At the r2SCAN level, Fe4SnAs12 (Im-3) shows an EFG V_zz (Fe) of 6.50 ×10²¹ V/m², a Fe-site field-gradient asymmetry parameter of 0.00, an EFG V_zz (Sn) of 0.00 ×10²¹ V/m², an EFG V_zz (As) of -15.9 ×10²¹ V/m², an As-site field-gradient asymmetry parameter of 0.58 and an As quadrupolar coupling magnitude of 120 MHz.